Simulation summary

[r²SCAN+rVV10] Br1 Cd1 Te1 Tl1 (P3m1): distance to the next valence band = 0.13 eV
[BEEF-vdW] 3R graphite (C), [11̄00]–[112̄0] shear strain: +1.12%: lowest optical phonon at the zone centre (negative if imaginary) = 859.7 cm⁻¹
[r²SCAN+rVV10] Cs2 Hg1 Si1 Te4 (I4̄2m): bulk modulus = 20 GPa
[r2SCAN] V6IrAl (Amm2): mean Bader basin volume (V) = 11.9 Å³, mean Bader basin volume (Ir) = 23.5 Å³, mean Bader basin volume (Al) = 12.4 Å³
[r²SCAN+rVV10] Bi2AlTe2BrCl4 (C2/c): gap slope with pressure = 18.9 meV/GPa, theoretical gap slope with log volume = -0.41 eV, theoretical least direct gap slope with log volume = -0.33 eV, hydrostatic bulk modulus = 21.7 GPa
[r²SCAN shifted to the HSE06 gap] Au1 Ge1 S3 Y1 (Cmcm): refractive index at long wavelengths = 3.12, electronic permittivity = 9.75, refractive index at 589 nm = 3.88, birefringence at long wavelengths = 0.265, birefringence at 589 nm = 0.443, onset of direct absorption at 1 per μm = 2.05 eV
[r2SCAN] Se1 Te1 Zr2 (P4mm): permittivity at 633 nm (ε1) = 4.7, permittivity at 633 nm (ε2) = 17
[r²SCAN shifted to the HSE06 gap + spin-orbit coupling] Bi1 Ca3 N1 (P6₃/mmc): theoretical onset above band gap = 0.18 eV, onset of direct absorption at 10 per μm = 1.73 eV, direct absorption at 589 nm = 16 per μm, efficiency of an ideal solar cell 0.5 μm thick by direct absorption = 21.6 %
[r2SCAN] Ba2 O6 Rh1 Ta1 (P6₃/mmc): electron density of states mass = 8.3 m_e, effective density of conduction states at 300 K = 6e+20 per cm³, distance to the next conduction band = 0.00 eV, hole mass = 4.5 m_e, hole density of states mass = 10 m_e, effective density of valence states at 300 K = 8.4e+20 per cm³
[r2SCAN] Cu2 Si1 (P6̄2m): colour CIELAB (L*) = 82, colour CIELAB (a*) = -1, colour CIELAB (b*) = -2, colour CIELAB (C*) = 2
[r2SCAN] Mo1 Ta3 (Immm): lattice constant a = 3.241 Å, lattice constant b = 4.635 Å, lattice constant c = 9.246 Å, density = 15.27 g/cm³, mean distance to the nearest neighbour = 2.760 Å, shortest distance between two atoms = 2.738 Å
[SevenNet-l3i5 (machine-learned potential)] I5 K2 Mn1 (I4mm): formation energy = -1.04 eV/atom
[r²SCAN + spin-orbit coupling] As1 Bi1 S3 (Pnma) (remark: The undoped crystal's own electrons and holes change the coefficient by 10 μV/K or more up to 10¹⁹ per cm³ at 900 K, and the second set's often at heavier doping and lower temperature too. Those values hang on the gap, and on giving electrons and holes the same relaxation time. r2SCAN usually makes a gap too narrow. HSE06 gives these bands a gap of 1.29 eV): undoped conductivity over relaxation time (a, 600 K) = 0.0010 ×10¹⁸ per Ω m s, undoped conductivity over relaxation time (a, 900 K) = 0.032 ×10¹⁸ per Ω m s, undoped conductivity over relaxation time (b, 600 K) = 0.0030 ×10¹⁸ per Ω m s, undoped conductivity over relaxation time (b, 900 K) = 0.099 ×10¹⁸ per Ω m s, undoped conductivity over relaxation time (c, 600 K) = 0.00049 ×10¹⁸ per Ω m s, undoped conductivity over relaxation time (c, 900 K) = 0.017 ×10¹⁸ per Ω m s
[HSE06] Cl6 Co1 Hg1 K1 (C2): theoretical layer band gap = 2.53 eV
[r2SCAN] O8 S2 Sn1 Sr1 (P3̄): field gradient Vzz (Sr) = -6.96 ×10²¹ V/m², field gradient's asymmetry (Sr) = 0.00, quadrupole coupling size (Sr) = 51.4 MHz, highest NQR line (Sr) = 8.56 MHz, field gradient Vzz (Sn) = -3.89 ×10²¹ V/m², field gradient's asymmetry (Sn) = 0.00
[SG4] Cu1 Nb5 (P4/mmm), (110) surface plane, slab thickness = 9.3 Å: density of states within about 0.2 eV of the Fermi level = 1.107 states/eV per atom
[r²SCAN+U] Ca2La8Cr5Ti5O30 (P-1): electrons per atom (filled shells, Ti 3d) = 2.0, band centre from the valence band top (filled shells, Ti 3d) = -4.84 eV, electrons per atom (filled shells, O 2p) = 4.9, band centre from the valence band top (filled shells, O 2p) = -5.13 eV
[r2SCAN] Fe2 Re3 (P4₁32): states at Fermi level with spin-orbit coupling = 0.83 per eV per atom
[r2SCAN] Ba2YO3Cl (P4/nmm): formation energy = -3.26 eV/atom
[r2SCAN] Pd1 Ru2 Y3 (P4/mmm): colour CIELAB (L*) = 73, colour CIELAB (a*) = 7, colour CIELAB (b*) = 1, colour CIELAB (C*) = 7
[r2SCAN] Sc2CH2 (P-3m1), +0.5% biaxial strain in the (0001) plane: lowest optical phonon at the zone centre (negative if imaginary) = 213.0 cm⁻¹
[r2SCAN] In1 Rh1 Ru1 Ta1 (F4̄3m): states at the Fermi level = 0.50 per eV per atom
[r2SCAN] Nb8 Sb7 Sn1 Zr8 (P4mm): mean energy of a set of vacancies = 1.80 eV
[r²SCAN+U shifted to the HSE06 gap] wolframite-type FeWO₄: theoretical onset above band gap = 0.24 eV, onset of direct absorption at 10 per μm = 3.75 eV, direct absorption at 589 nm = 0.00 per μm, efficiency of an ideal solar cell 0.5 μm thick by direct absorption = 13.0 %